DFT results

- hexagonal ordered Sn₀.₅Si₀.₅O₂ [P-6m2]: WC unit cell volume 269.6 Å³, number of atoms in the cell 12